Simulation summary

## Mg2TiTa2O8 in C2/c
r2SCAN+U results
volume: 11.4 Å³ per atom

## HHgCl3 in P-1, triclinic, at 1.5 GPa
rVV10 results
lowest optical phonon at the zone centre (negative if imaginary): 22.38 cm⁻¹

## Cs4CaHg3F12 in Im-3m, cubic
r²SCAN results
formation energy: -2.59 eV per atom

## TlCuNpSe3 in Cmcm, orthorhombic
r2SCAN+rVV10 results
volume: 25.7 Å³ per atom

## Heusler Ru2HfSn in Fm-3m, cubic
SCAN results
formation energy: -0.72 eV per atom

## Ba2CuTaO6 in Fm-3m, cubic
r2SCAN shifted to the HSE06 gap results
refractive index at long wavelengths: 2.79
electronic permittivity: 7.76
refractive index at 589 nm: 4.65
onset of direct absorption at 1 per μm: 2.09 eV
calculated onset above band gap: 0.09 eV
onset of direct absorption at 10 per μm: 2.14 eV

## Sr2ZnMoO6 in I4/m, tetragonal, H interstitial defect, at the allowed chemical potentials that minimize its formation energy
r2SCAN with HSE06 band edges results
remark: further charges may be stable
formation energy with Fermi level in mid gap: -0.02 eV

## Li2BaSiO4 in I-42m, +1% biaxial strain in the (100) plane
evGW@r2SCAN results
calculated smallest direct gap: 7.871 eV
median energy of the optical transitions: 14.26 eV

## RbSnH in P2_1/m, monoclinic
r2SCAN+rVV10 shifted to the HSE06 gap results
refractive index at long wavelengths: 2.77
electronic permittivity: 7.69
refractive index at 589 nm: 3.25
birefringence at long wavelengths: 1.091
birefringence at 589 nm: 1.917
onset of direct absorption at 1 per μm: 1.02 eV

## cubic perovskite potassium cadmium fluoride, n-type carriers
HSE06 + SOC results
Seebeck coefficient at 900 K (doping 1e+18 per cm³): -539 μV/K
Seebeck coefficient at 900 K (doping 1e+19 per cm³): -342 μV/K
Seebeck coefficient at 900 K (doping 1e+20 per cm³): -159 μV/K

## LiBF4 (lithium tetrafluoroborate) in P3_121, trigonal
r²SCAN results
mean Bader basin volume (Li): 3.1 Å³
mean Bader basin volume (B): 1.0 Å³
mean Bader basin volume (F): 16.8 Å³

## FeAl12 in Im-3
r²SCAN results
volume: 15.8 Å³ per atom

## ZnTi(BO3)2 in P2_1/c, monoclinic, Zn-on-Ti antisite
r2SCAN with HSE06 band edges results
remark: further charges may be stable
transition level above valence band (-1/-2): 1.70 eV
transition level below conduction band (-1/-2): 2.68 eV

## amorphous Si70H30 at 1.919 g/cm³
r2SCAN+rVV10 results
remark: a learned potential made the glass
harmonic heat capacity (100 K): 0.325 J/(g K)
harmonic heat capacity (150 K): 0.505 J/(g K)
harmonic heat capacity (200 K): 0.652 J/(g K)
harmonic heat capacity (250 K): 0.762 J/(g K)
harmonic heat capacity (300 K): 0.843 J/(g K)
harmonic heat capacity (400 K): 0.948 J/(g K)

## K2AsOF5 in I4mm, tetragonal
r2SCAN shifted to the HSE06 gap results
refractive index at long wavelengths: 1.45
electronic permittivity: 2.11
refractive index at 589 nm: 1.46
birefringence at long wavelengths: 0.029
birefringence at 589 nm: 0.030
Abbe number: 80

## Li3TiPt4 in I4/mmm, tetragonal
r²SCAN results
electrons per atom (filled shells, Ti 3d): 2.8
band centre from the Fermi level (filled shells, Ti 3d): -3.28 eV
electrons per atom (filled shells, Pt 5d): 9.1
band centre from the Fermi level (filled shells, Pt 5d): -3.46 eV